compound  space group  functional  monolayer ionization potential [eV]  depth of the monolayer conduction band minimum below the vacuum level [eV]  monolayer thickness excluding van der Waals radii [Å]  basal spacing of the crystal [Å]  shortest interatomic distance between layers [Å]
orthorhombic Cr$_2$O$_5$  Cmcm  r2SCAN+U+rVV10  7.50  5.80  4.47  5.00  2.68